Simulation summary

compound & symmetry & theory & remark & magnetic moment per formula unit [μB] \\
\hline
Th5Bi3 & P63/mcm & r2SCAN+rVV10 & the magnetic order is undecided & 1.25 \\
CaBeGe & P$\bar{6}$m2 & r2SCAN & - & 0.00 \\
EuIn$_{2}$ & P6$_{3}$/mmc & r2SCAN & - & 7.03 \\
LiCrGe$_{2}$O$_{6}$ & C2/c & r2SCAN+U & - & 0.00 \\
LaInS$_{2}$ & R$\bar{3}$m & HSE06 & - & 0.00 \\
CuCoPd$_{2}$As$_{2}$ & P$\bar{4}$m2 & AM05 & another spin order may be lower & 0.54 \\
nichromite (NiCr$_{2}$O$_{4}$) & - & r2SCAN+U & in its own antiferromagnetic order & 0.00 \\
PrHoO$_{2}$Te & I4mm & r2SCAN & 4f moments left out & 0.00 \\
MgIn$_{2}$Te$_{4}$ & I$\bar{4}$ & r2SCAN+rVV10 & - & 0.00 \\
LiTaAs$_{2}$ & I$\bar{4}$2d & r2SCAN+rVV10 & - & 0.00 \\
Tl$_{3}$ErV$_{2}$O$_{8}$ & P$\bar{3}$m1 & PBEsol & another spin order may be lower & 3.00 \\
La$_{2}$V$_{5}$Sb$_{3}$ & Amm2 & r2SCAN+rVV10 & the magnetic order is undecided & 0.23 \\